ZnMn₂C(112̄0) slab [R3̄m], 4.2 Å thick film by HISS -> DOS within ~0.2 eV of EF 0.299 states/eV per atom, spin polarization around the Fermi energy 13.11 %, largest local magnetic moment (spin contribution) 3.392 μ_B
Cd₃Zr [Pm3̄m] by r²SCAN -> wavelength at the reflectance minimum 450 nm, reflectance at the dip 37 %
ZnPd₂CaSr [Imm2] by r²SCAN (remark: metallic, and in good metals electrons carry most of the heat) -> bulk modulus divided by modulus of rigidity 2.32, longitudinal wave velocity 4.03 km/s, S-wave velocity VS 2.11 km/s, Debye-averaged speed of sound 2.36 km/s, Debye temperature 249 K, κ_min 0.57 W/m-K
ZrNpSr₂O₆ [C2/m] by HSE06 -> theoretical direct band gap 3.76 eV
CuSi [Pnma] by r²SCAN -> average atomic basin volume of copper from Bader analysis 12.3 Å^3, average atomic basin volume of silicon from Bader analysis 14.8 Å^3
BiMnRb [P4/nmm] by rev-vdW-DF2 -> net magnetic moment μ 0.00 Bohr magnetons per atom
Rh₁₄CrSc [P4/mmm] by r²SCAN -> theoretical bandgap energy 0.00 eV
fcc Fe [Fm-3m] by r²SCAN -> maximum local magnetic moment 2.93 μ_B, magnetization 2.70 T, Fermi-level spin polarization magnitude 65 %, E(lowest non-FM order) − E(FM) 296 meV per magnetic atom [experimental value: ordered moment 0.7 μB (fcc, for Fe, metastable fcc phase); Fe (fcc, Fm-3m): saturation moment per atom 2.5 μB (film, metastable fcc, epitaxial, high-spin, lattice constant 3.65 A)]
SnSeS [P63mc] by r2SCAN+rVV10 -> volume 24.6 Å^3/atom
Sc₅As₃ [Pnma] by r²SCAN -> Sc–As nearest-neighbor distance 2.64 Å
Mg₂SrH₆ [P4/mmm], at 4 GPa by N12 -> volume 11.3 Å^3/atom
Nd₂SiO₅ [P2₁/c] by r2SCAN shifted to the HSE06 gap (remark: 4f levels left out) -> direct absorption onset at α = 1 μm⁻¹ 6.56 eV, theoretical energy difference ΔE (absorption onset minus band gap) 0.18 eV, direct absorption onset at α = 10 μm⁻¹ 6.79 eV, direct absorption coefficient at 589 nm 0.00 per μm, ideal solar cell efficiency for a 0.5 μm thick absorber with direct absorption only 0.0 %
P₂O₃ [P2₁] by r2SCAN+rVV10 -> ∂Eg/∂p -162 meV/GPa, theoretical dE_g/d ln V 3.04 eV, theoretical direct-gap volume deformation potential aV 4.08 eV, bulk modulus of elasticity 18.7 GPa
2H-AlN, silicon-zirconium pair (Si_Al–Zr_Al) by HSE06 (remark: shallow levels aren't counted) -> highest stable charge state 2 e
CaRb₂Br₂I₂ [I4/mmm] by PBEsol -> minimum optical phonon frequency ω_min at the Γ point (imaginary modes negative) 29.75 cm^-1
Pb2GeF8 [C2/m] by r²SCAN -> formation energy -2.64 eV per atom